Calculated properties

1. RbKCu4P2 (I-4m2): r²SCAN+rVV10 Cu–P nearest-neighbor distance 2.18 angstrom, K–Cu nearest-neighbor distance 3.39 angstrom, Rb–Cu nearest-neighbor distance 3.41 angstrom
2. tetragonal IrMgO6Sr2 (I4/m, #87): r2SCAN volume per atom 12.2 Å3/atom
3. C12H24Cl2CuMn2N4O8 (P-1): r²SCAN with spin–orbit coupling orbital moment μL of Cu for spins parallel to [0.28 1 −0.35] 0.020 Bohr magnetons, orbital moment μL of Cu for spins parallel to [1 0.01 −0.01] 0.047 Bohr magnetons
4. orthorhombic LaRhSi2 (Cmcm, #63): r2SCAN principal EFG component Vzz at the La site 3.85 ×10²¹ V/m², La-site field-gradient asymmetry parameter 0.50, unsigned quadrupole coupling constant (QCC) of La 19.2 MHz, frequency of the uppermost La NQR line 4.00 MHz, principal EFG component Vzz at the Rh site -1.93 ×10²¹ V/m², Rh-site field-gradient asymmetry parameter 0.84
5. marcasite-type FeSe2 (Pnnm, #58): B3LYP polycrystalline shear modulus G 84.8 GPa, E_iso 193 GPa, Poisson's ratio (polycrystalline average) 0.140, elastic stiffness constant C11 218 GPa, elastic stiffness constant C12 25.4 GPa, elastic stiffness constant C13 46.0 GPa
6. tetragonal InSi3Sr2Zn4 (P-4m2, #115): r2SCAN D(EF) 0.22 per eV per atom
7. mu-Fe7Mo6, (10-14) slab: r2SCAN WF 4.24 eV
8. TaNi3Se4 (P-43m): r2SCAN Ni-site field-gradient asymmetry parameter 0.00, unsigned quadrupole coupling constant (QCC) of Ni 9.28 MHz, principal EFG component Vzz at the Ta site 0.00 ×10²¹ V/m², principal EFG component Vzz at the Se site -11.8 ×10²¹ V/m²
9. Hf2PtS3Se3, neutral point defect V_S (site 2 of 3) in a sheet, 27 atoms per supercell: HISS+SOC calculated max. energy gap near EF 0.849 eV, calculated energy separation between the highest filled and lowest empty states 0.849 eV
10. orthorhombic Co3Ni3Ti2 (Pmmm, #47), (001) slab: r2SCAN specific surface energy 2.71 J m-2
11. tetragonal Al2ZnZr3 (P4/mmm, #123): r2SCAN partial DOS of Zr 4d states at EF per eV and Zr atom 1.43, partial DOS of Zn 3d states at EF per eV and Zn atom 0.026, partial DOS of Al 3p states at EF per eV and Al atom 0.30
12. orthorhombic AuBaLaS2Se (Cmcm, #63), point defect V_Ba, growth conditions most conducive to defect formation: r²SCAN+rVV10 with HSE06 band edges formation energy ΔEf with the Fermi level at the center of the bandgap 0.46 eV